DFT results

With r²SCAN, we obtain for Sn3AgCa (space group #65) a colour CIELAB (L*) of 83, a colour CIELAB (a*) of 1, a colour CIELAB (b*) of 4 and a colour CIELAB (C*) of 4. Calculations on EuGe2-type calcium disilicide with PET-OMAD-S (machine-learned potential) yield a shear modulus (Hill average) of 26.75 GPa, a Young's modulus (Hill average) of 69.48 GPa, an elastic constant C11 of 121.5 GPa, an elastic constant C12 of 59.51 GPa, an elastic constant C13 of 39.40 GPa and an elastic constant C33 of 54.65 GPa. Calculations on Pb6LaCa (space group #225) with r2SCAN-L yield a density of states within about 0.4 eV of the Fermi level of 0.532 states/eV per atom. With r2SCAN+rVV10, we obtain for CsYTe4 (space group P4/nbm) an electron effective mass of 0.61 electron masses.